First-principles data

## CaF2-type iron disilicide
DFT (LDA) results
unit-cell volume: 149.2 Å³
number of atoms in the cell: 12

## monoclinic IrCuO3 [C2/m]
SevenNet-l3i5 (machine-learned potential) results
remark: doubtful: it relaxed to a cell whose proportions differ from the given one's by over 8%
conventional cell volume (Z = 4): 233.4 Å³

## ZrAgGa2 [P4/mmm]
LAK results
unit cell volume: 74.10 Å³
number of formula units Z: 1

## orthorhombic Mg6ZnSn [Amm2]
HISS results
volume of the conventional unit cell (Z = 2): 347.8 Å³
volume per atom: 21.74 Å³

## tetragonal Mo3B2 [P4/mbm]
DFT-r2SCAN results
unit cell volume (Z = 2): 113.6 Å³

## tetragonal BaOs2B2 [I4/mmm]
DFT-r2SCAN results
unit-cell volume (10 atoms): 184.1 Å³

## tetragonal Ag2HgO2 [P43212]
r2SCAN+rVV10 results
unit cell volume: 313.2 Å³
number of formula units Z: 4

## cubic W3Mo [Fm-3m]
mBEEF results
cell volume V: 246.7 Å³
number of formula units Z: 4
volume per atom: 15.42 Å³

## monoclinic Ca3Lu4O9 [C2/m]
DFT-r2SCAN results
cell volume V (Z = 2): 430.1 Å³

## monoclinic Li2ScYS4 [C2/m]
DFT-PBE results
unit-cell volume (Z = 2): 308.6 Å³

## trigonal nickel diselenide [P-3m1]
r2SCAN+D3(BJ) results
unit cell volume (3 atoms): 53.78 Å³

## C3H4ON2S [P-1]
r2SCAN+rVV10 results
unit cell volume (22 atoms): 217.6 Å³

## KAm(SO4)2 [P-1]
DFT-r2SCAN results
unit-cell volume: 321.6 Å³
number of formula units Z: 2
volume per atom: 13.40 Å³

## rhombohedral Al31ReO48 [R3]
DFT-r2SCAN results
cell volume V (hexagonal axes, 240 atoms): 2064 Å³

## orthorhombic HfSi3O8 [Immm]
PET-OMAD-S (machine-learned potential) results
cell volume V: 216.9 Å³
number of atoms in the cell: 24
volume per atom: 9.039 Å³

## layered lithium vanadium disulfide
DFT-PBEsol results
remark: doubtful
unit cell volume (4 atoms): 56.79 Å³

## tetragonal AuAsO4 [I-4]
DFT-r2SCAN results
unit cell volume (12 atoms): 162.8 Å³

## monoclinic Y2CuAgSe4 [Cm]
DFT (LDA) results
unit cell volume (16 atoms): 364.3 Å³

## HoCrO4 [I41/a]
r2SCAN+U results
unit cell volume: 276.7 Å³
number of formula units Z: 4

## rhombohedral Zn3InGaSe6 [R3m]
DFT (LDA) results
cell volume (hexagonal axes): 770.3 Å³
number of formula units Z: 3

## trigonal Cr3Co4Sn2 [P-3m1]
PET-OMat-S (machine-learned potential) results
remark: not the ground state
conventional cell volume: 121.2 Å³
number of formula units Z: 1

## rhombohedral aluminium carbide [R-3m]
DFT (LDA) results
volume of the conventional unit cell (hexagonal axes, Z = 3): 235.6 Å³

## orthorhombic GaAl5SbAs5 [Pmm2]
DFT-r2SCAN results
unit-cell volume (12 atoms): 286.1 Å³

## monoclinic lithium ruthenate [C2/c]
DFT-r2SCAN results
unit-cell volume: 210.2 Å³
number of atoms in the cell: 24